Computed values

[PBEsol] IrRu5 [No. 155]: theoretical band gap = 0.00 eV
[PBE+D3(BJ)] MgO4Sn2Zn [No. 129], at 1 GPa: hole mass (harmonic mean over directions) = 0.684 m_e
[RPBE] MgSi [No. 2], (010) face, 11.5 Å film (remark: doubtful: it includes the strain energy of another functional's geometry): surface energy = 0.70 J/m2
[PBE] wurtzite AlP: theoretical smallest direct gap = 2.343 eV; vs experiment: AlP (zincblende, F-43m): smallest direct gap = 3.62 eV (300 K, excitonic gap, photoluminescence)
[r2SCAN] GeMgO6SiZn [No. 146], +1.5% biaxial strain in the (0001) plane (remark: doubtful): hole mass (harmonic mean over directions) = 3.255 m_e
[r2SCAN] CrFe2MgO6 [No. 33]: density = 4.58 g/cm³, cohesive energy = 5.21 eV/atom
[r2SCAN with spin-orbit coupling, self-consistent] BiF5MnSr3 [No. 129]: self-consistent anisotropy constant K in r2SCAN = 1.45 MJ/m³, self-consistent anisotropy energy per magnetic atom in r2SCAN = 1.712 meV
[PBEsol] In3La [No. 221]: phonon-limited resistivity at 300 K along the best direction = 16.00 μΩ cm, ratio of the highest to the lowest resistivity by direction = 1.00, phonon-limited resistivity at 77 K by Ziman's formula = 3.33 μΩ cm, rise of the phonon-limited resistivity with temperature at 300 K = 0.34 % per K, Drude lifetime of the electrons at 300 K = 9.0 fs, plasma energy in PBEsol = 5.82 eV